DFT results

When hexagonal molybdenum disilicide is calculated with DFT (r2SCAN), the electrons per atom (filled shells, Mo 4d) is 5.7, the band centre from the valence band top (filled shells, Mo 4d) is -3.57 eV, the electrons per atom (filled shells, Si 3p) is 2.6 and the band centre from the valence band top (filled shells, Si 3p) is -5.47 eV.